Computed values

compound, symmetry, case, method, remark, result, experimental value
beta-FeB, Pnma, at 300 K, r²SCAN, "metallic, and in good metals electrons carry most of the heat; the lattice part leaves out scattering by electrons, so may be too high", lattice heat conductivity 40 W/mK; isotopically pure lattice thermal conductivity 41 W/mK; lattice thermal conductivity of a polycrystal with 100 nm grains 22 W/mK; lattice thermal diffusivity α_L 11 mm²/s; isochoric heat capacity per unit volume 3.67 MJ/(m³ K); heat-capacity-weighted anharmonic linewidth-to-frequency ratio in percent 0.68, thermal conductivity 12 W/(m K) (293 K)
CoRh2Ir, #8, -, r²SCAN, -, average Co Bader charge 0.47 e; average Rh Bader charge -0.09 e; average Ir Bader charge -0.29 e, -
CaBi2Se4, #166, -, r2SCAN + SOC, "The undoped crystal's own electrons and holes change the coefficient by 10 μV/K or more up to 10¹⁸ per cm³ at 600 K and up to 10¹⁹ at 900 K, and the second set's often at heavier doping and lower temperature too. Those values, of which some even have their sign reversed, hang on the gap, and on giving electrons and holes the same relaxation time. r2SCAN usually makes a gap too narrow. HSE06 gives these bands a gap of 0.58 eV", Seebeck coefficient along a at zero doping and T = 300 K -297 uV/K; Seebeck coefficient along a at zero doping and T = 600 K -183 uV/K; Seebeck coefficient along a at zero doping and T = 900 K -138 uV/K; Seebeck coefficient along c at zero doping and T = 300 K -147 uV/K; Seebeck coefficient along c at zero doping and T = 600 K -143 uV/K, -
ZnVSiO5, #2, -, r2SCAN+U, -, elastic constant C44 94.6 GPa; elastic constant C55 81.5 GPa; elastic constant C66 56.5 GPa; elastic constant C14 23.4 GPa; elastic constant C15 6.3 GPa; elastic constant C16 -27.6 GPa, -
Hf4CrZn3, #123, -, r²SCAN, -, calculated SOC-corrected band gap 0.00 eV, -
Co4SnGe7, #215, -, HSE, -, enthalpy of formation 0.1 eV/atom, -
CaCu3O4, Pm-3n, -, r2SCAN shifted to the HSE06 gap, -, α_direct at λ = 589 nm 0.00 per μm; photovoltaic efficiency limit of a 0.5 μm film from direct optical transitions 6.1 %, -
Ti4WRu3, P4/mmm, -, r²SCAN, -, enthalpy of formation -0.6 eV/atom, -
RaSrTi2O6, P4/mmm, -, HSE, -, enthalpy of formation -3.2 eV/atom, -
Pt7Ag5, #25, -, r²SCAN, -, PDOS(E_F) of platinum 5d orbitals per eV per atom of Pt 1.01; PDOS(E_F) of silver 4d orbitals per eV per atom of Ag 0.078, -
orthorhombic heptachromium tricarbide, -, -, r2SCAN+D4, -, Cr spin moment 1.15 μ_B, -
tin(IV) sulfide, #166, -, r2SCAN+rVV10, -, density-of-states mass of conduction electrons 0.93 mₑ; N_C (300 K) 2.3e+19 cm⁻³; energy separation to the next conduction band 3.38 eV; m_h* 0.96 mₑ; effective hole mass for density of states calculations 4.4 mₑ; valence-band effective DOS at 300 K 2.4e+20 cm⁻³, -
ScPdIn2, #12, "(1 1 0) facet, 6.7 Å thin film", r²SCAN, -, calculated band-gap energy 0.0 eV, -
K2Pa2Se5, #64, -, r2SCAN+rVV10, -, volume per atom 28 Å3/atom, -
amorphous TiZrO4 on Si, -, -, r2SCAN with hybrid band edges, a learned potential made the glass; this method failed its lab check, electron barrier height 0.353 eV; hole barrier height 3.566 eV, -
TiMnCo2Ir2In2, P-4m2, -, r²SCAN, -, μ_0M 0.54 T; spin polarization at the Fermi level 10 %, -